Simulation summary

PET-OMAD-S (machine-learned potential) gives Pt4 Sr1 Y4 (No. 12) a conventional cell volume of 446.6 Å³ and a number of atoms in the cell of 18.
PBE gives Bi1 F2 I2 Na1 (No. 99) a conventional cell volume of 162.9 Å³ and a number of atoms in the cell of 6.
r2SCAN+U gives F1 O3 V2 (No. 38) a conventional cell volume of 124.4 Å³, a number of formula units Z of 2 and a volume per atom of 10.37 Å³.
r2SCAN predicts that Ge1 Nb6 Sb1 (No. 200) has a conventional cell volume (Z = 1) of 142.0 Å³.